Computed values

Ca₂ScPd₄Ga₃ in P4̄m2 was studied in r²SCAN, where its energy above the ground-state hull equals 41 meV atom⁻¹, its atomisation energy per atom equals 4.10 eV per atom, its D(EF) equals 0.53 per eV per atom, its bare Sommerfeld coefficient equals 12.5 mJ/(mol K²) and its calculated density equals 6.51 g/cm3.

wakefieldite (YVO₄) was studied in PET-OMAD-S (machine-learned potential), where its direction-averaged CLTE at 300 K equals 4.066 10⁻⁶/K, its average Grüneisen parameter at 300 K equals 0.679, its Cp at 300 K equals 112.20 J/(mol K) and its S at 298.15 K equals 116.16 J/(mol K). In the lab, it shows a linear thermal expansion coefficient of 7.3 10⁻⁶/K and a heat capacity of 115 J/(mol K) (zircon, 298 K).

Ca6Cu2Sn7 in C2/m was studied in r²SCAN, where its constant-volume heat capacity (Cv, 50 K) equals 156 J/(mol K), its constant-volume heat capacity (Cv, 100 K) equals 284 J/(mol K), its constant-volume heat capacity (Cv, 200 K) equals 348 J/(mol K), its constant-volume heat capacity (Cv, 298 K) equals 362 J/(mol K), its constant-volume heat capacity (Cv, 600 K) equals 370 J/(mol K) and its constant-volume heat capacity (Cv, 1000 K) equals 374 J/(mol K).

Within r²SCAN, NiInGa₄ in P2₁/m is found to have an energy above the ground-state hull of 99 meV atom⁻¹, an atomisation energy per atom of 3.16 eV per atom, a D(EF) of 0.31 per eV per atom, a bare Sommerfeld coefficient of 4.38 mJ/(mol K²) and a calculated density of 7.35 g/cm3.

Within r²SCAN, SrLaGaGe in Amm2 is found to have an energy above the ground-state hull of 73 meV atom⁻¹, an atomisation energy per atom of 3.85 eV per atom, a D(EF) of 0.32 per eV per atom, a bare Sommerfeld coefficient of 3.00 mJ/(mol K²) and a calculated density of 5.38 g/cm3.

Within PBEsol+DMFT, SrVNiAs₂ in I4̄m2 is found to have a Sommerfeld coefficient of 35.005 mJ/(mol K²).

Ni₄PtAl₃ in P4/mmm was studied in PBEsol+DMFT, where its Sommerfeld coefficient equals 10.072 mJ/(mol K²).

Within PBEsol+DMFT, Hf2VCN2 in P3m1 is found to have a Sommerfeld coefficient of 7.050 mJ/(mol K²).

Within r²SCAN, HgCrIrO₆ in C2 is found to have an energy above the ground-state hull of 130 meV atom⁻¹, an atomisation energy per atom of 4.19 eV per atom, a D(EF) of 0.14 per eV per atom, a bare Sommerfeld coefficient of 2.97 mJ/(mol K²), a calculated density of 8.25 g/cm3 and an energy of formation including the spin-orbit interaction of -1.076 eV per atom.

Within PET-OMAD-S (machine-learned potential), Sc2O2Te in P-3m1 is found to have a lowest optical phonon frequency at Γ (imaginary shown as negative) of 111.2 cm-1, a direction-averaged CLTE at 300 K of 10.72 10⁻⁶/K, a basal-plane linear expansion coefficient α⊥ at 300 K of 5.845 10⁻⁶/K, a linear thermal expansion coefficient parallel to the c axis at 300 K of 20.48 10⁻⁶/K, an average Grüneisen parameter at 300 K of 1.742 and a Cp at 300 K of 107.45 J/(mol K).

Within r²SCAN, Sc₄Ga₂Al₅ in P2/m is found to have an energy above the ground-state hull of 103 meV atom⁻¹, an atomisation energy per atom of 4.10 eV per atom, a D(EF) of 0.52 per eV per atom, a bare Sommerfeld coefficient of 13.4 mJ/(mol K²) and a calculated density of 3.70 g/cm3.

Ca3Mg7Au4 in C2/m was studied in r²SCAN, where its energy above the ground-state hull equals 23 meV atom⁻¹, its atomisation energy per atom equals 2.82 eV per atom, its D(EF) equals 0.45 per eV per atom, its bare Sommerfeld coefficient equals 14.8 mJ/(mol K²), its calculated density equals 5.60 g/cm3 and its energy of formation including the spin-orbit interaction equals -0.559 eV per atom.